{"formula": "Ga2AlP3", "sg": "P3m1, no. 156", "xc": "PBE", "volume of the conventional unit cell [Å³]": 125.1, "number of atoms in the cell": 6}
{"formula": "Pb4PSbBr2", "sg": "P2/m", "xc": "r2SCAN", "volume of the conventional unit cell (8 atoms) [Å³]": 255.1}